{"compound": "PbGaPt10", "space_group": "Pmmm", "method": "HSE06", "volume [Å³/atom]": 15.7}
{"compound": "Co2MnTa", "space_group": "Fm-3m", "system": "(110) face, 8.3 Å thick film", "method": "r2SCAN+rVV10", "net magnetic moment [μB/atom]": 1.44}
{"compound": "NpP2ClO8", "space_group": "C2/m", "method": "HSE06", "calculated band gap [eV]": 1.92}
{"compound": "melt-quenched amorphous Ta0.54Al0.29Ti0.17Ox", "method": "r2SCAN+rVV10", "remark": "a learned potential made the glass; this method failed its lab check; its conductivities tend to be low", "Allen-Feldman thermal conductivity (100 K) [W/(m K)]": 0.364, "Allen-Feldman thermal conductivity (150 K) [W/(m K)]": 0.512, "Allen-Feldman thermal conductivity (200 K) [W/(m K)]": 0.623, "Allen-Feldman thermal conductivity (250 K) [W/(m K)]": 0.706, "Allen-Feldman thermal conductivity (400 K) [W/(m K)]": 0.851, "Allen-Feldman thermal conductivity (500 K) [W/(m K)]": 0.900}
{"compound": "FeSrP2O7", "space_group": "P21/c", "system": "temp. 300 K", "method": "r2SCAN+U", "lattice thermal conductivity [W/(m K)]": 2.2, "isotopically pure lattice thermal conductivity [W/(m K)]": 2.2, "lattice thermal conductivity in 100 nm grains [W/(m K)]": 1.8, "lattice thermal diffusivity [mm²/s]": 1.0, "isochoric heat capacity [MJ/(m³ K)]": 2.16, "heat capacity weighted anharmonic linewidth percent of frequency": 2.1}
{"compound": "GaSO4F", "space_group": "P-1", "method": "r2SCAN", "elastic constant (C24) [GPa]": -3.0, "elastic constant (C25) [GPa]": -9.1, "elastic constant (C26) [GPa]": 2.1, "elastic constant (C34) [GPa]": -15.0, "elastic constant (C35) [GPa]": 1.3, "elastic constant (C36) [GPa]": -10.6}
{"compound": "Ca2Ag5Zn2", "space_group": "P4/mmm", "method": "HSE06", "density of states within about 0.4 eV of the Fermi level [states/eV per atom]": 0.327}
{"compound": "GaZn2Ca", "space_group": "Amm2", "method": "r2SCAN", "volume [Å³/atom]": 18.9}
{"compound": "V2BaO6", "space_group": "P21/c", "method": "r2SCAN", "highest polar longitudinal frequency [cm-1]": 989}
{"compound": "LaSbTe", "space_group": "P4/nmm", "method": "r2SCAN+rVV10", "mean Bader basin volume (La) [Å³]": 22.5, "mean Bader basin volume (Sb) [Å³]": 32.0, "mean Bader basin volume (Te) [Å³]": 38.7}
{"compound": "monoclinic Cr3Se4", "method": "PBEsol+DMFT at 600 K with a fixed double counting", "magnetic ions' share of the states at the poorer edge of the gap by DMFT, taken as 0 if there is no gap or a wide band sets it [%]": 0.00}
{"compound": "PrSF", "space_group": "P4/nmm", "system": "holes", "method": "HSE06", "Seebeck coefficient at 600 K (doping 1e+18 per cm³) [μV/K]": 657, "Seebeck coefficient at 600 K (doping 1e+19 per cm³) [μV/K]": 459, "Seebeck coefficient at 600 K (doping 1e+20 per cm³) [μV/K]": 264, "Seebeck coefficient at 600 K (doping 1e+21 per cm³) [μV/K]": 105}
{"compound": "MnPt0.25Rh0.75", "space_group": "Pm-3m", "system": "disordered solid solution", "method": "r2SCAN", "mixing energy [meV/atom]": 18.7, "interaction parameter [eV per shared site]": 0.199, "net spin moment [μB/atom]": 0.00, "density [g/cm³]": 10.55, "volume above Vegard's law [%]": 0.2}
{"compound": "PbLa2Te4", "space_group": "I-42d", "system": "(112) surface", "method": "r2SCAN+rVV10", "surface energy [J/m2]": 0.53}
{"compound": "Ni4CuAl3", "space_group": "P4/mmm", "method": "BLYP", "density of states within about 0.2 eV of the Fermi level [states/eV per atom]": 0.496}
{"compound": "cubic double perovskite NbCrSr2O6", "system": "(111) face, terminated by a half-occupied layer of Cr, with SrO3 beneath, from the bulk band edges", "method": "HSE06", "surface ionization energy [eV]": 4.74}
{"compound": "Sm2PdGa12", "space_group": "P4/nbm", "method": "r2SCAN", "states at the Fermi level [per eV per atom]": 0.23}
{"compound": "C2H9B3Cl2N4", "space_group": "P-1", "method": "r2SCAN+rVV10", "mean Bader charge (C) [e]": 0.37, "mean Bader charge (H) [e]": 0.15, "mean Bader charge (B) [e]": 2.26, "mean Bader charge (N) [e]": -1.85, "mean Bader charge (Cl) [e]": -0.75}
{"compound": "La6N3SeS2", "space_group": "C2/m", "system": "(100) face, La-terminated, with NS beneath and, on the other side, La-terminated, with NSe beneath", "method": "r2SCAN", "mean surface energy [J/m²]": 0.61, "mean tensile surface stress averaged over directions [N/m]": 1.5}
{"compound": "Zn3ZrY", "space_group": "Cmcm", "method": "r2SCAN", "resistivity times mean free path along worst axis [×10⁻¹⁶ Ω m²]": 38.8}
{"compound": "VCuP2S6", "space_group": "P1", "method": "r2SCAN+rVV10", "exfoliation energy [meV/Å²]": 18.8, "exfoliation energy [meV/atom]": 58, "layer step in vacuum level [eV]": 0.62, "layer net moment [μB per formula unit]": 2}
{"compound": "Ni2MnZr2", "space_group": "Immm", "method": "r2SCAN", "volume [Å³/atom]": 16.1}
{"compound": "ordered NdCd0.5Hg0.5", "space_group": "P4/mmm", "system": "(1+1) SL", "method": "PBEsol", "density [g/cm³]": 9.167, "mean distance to the nearest neighbour [Å]": 3.272, "lattice constant a [Å]": 3.791, "lattice constant c [Å]": 7.579, "mean distance from Hg to its 8 nearest neighbours [Å]": 3.261, "mean distance from Cd to its 8 nearest neighbours [Å]": 3.305}
{"compound": "ordered SiSe1.5S0.5", "space_group": "Cm", "system": "N_Se, Wyckoff site 2a, x = 0.37, y = 0, z = 0.09", "method": "r2SCAN+rVV10 with HSE06 band edges", "remark": "further charges may be stable", "unpaired electrons (charge 0)": 1, "unpaired electrons (charge -1)": 0.00}